Simulation summary

Q: What does r²SCAN+U+rVV10 give for Nb2VO7 in P1?
A: The volume of the conventional unit cell (Z = 3) is 394.5 Å³ and the volume per atom is 13.15 Å³.

Q: What does DFT-PBEsol give for Ba2PbO4 (barium orthoplumbate) in Pbam, No. 55?
A: The volume of the conventional unit cell is 245.5 Å³ and the number of atoms in the cell is 14.

Task: estimate the DFT (r2SCAN) result for Hf3FeAl3Ge2 in P-62m.
Answer: volume of the conventional unit cell 148.6 Å³ and number of formula units Z 1

Q: What does DFT (r2SCAN) give for Ba2CaWO6 in R-3?
A: The volume of the conventional unit cell (hexagonal axes) is 444.9 Å³ and the number of atoms in the cell is 30.

Q: What does r²SCAN+rVV10 give for GeTaSe4 in Pnnm?
A: The volume of the conventional unit cell is 627.1 Å³, the number of formula units Z is 4 and the volume per atom is 26.13 Å³.

Q: What does r²SCAN+rVV10 give for In10MgS6Se10 in R-3m, No. 166?
A: The volume of the conventional unit cell (hexagonal axes, 81 atoms) is 2023 Å³.

Q: What does PET-OMat-S (machine-learned potential) give for Ge5N8Si in Pm, No. 6?
A: The volume of the conventional unit cell is 172.7 Å³ and the number of formula units Z is 1.

Q: What does PBE0 give for AlAs (aluminium arsenide)?
A: The volume of the conventional unit cell (8 atoms) is 183.4 Å³.

Q: What does DFT (LDA) give for Ge3Si5 in P-4m2, No. 115?
A: The volume of the conventional unit cell is 165.0 Å³ and the number of formula units Z is 1.

Q: What does PET-MAD-S 1.6 (machine-learned potential) give for Cd4SSe4Sn in R3m, No. 160?
A: The volume of the conventional unit cell (hexagonal axes, 30 atoms) is 695.4 Å³.

Task: estimate the hybrid DFT (HSE06) result for Fe2S3 (iron sesquisulfide) in C2/m, No. 12 (remark: doubtful: the cell isn't fully relaxed).
Answer: volume of the conventional unit cell (20 atoms) 336.0 Å³

Q: What does DFT (r2SCAN) give for In3AuP4 in I-42m?
A: The volume of the conventional unit cell is 393.5 Å³, the number of formula units Z is 2 and the volume per atom is 24.59 Å³.